## Nb4Ni2C in Fd-3m
r2SCAN+rVV10 results
total magnetic moment per formula unit: 0.00 μB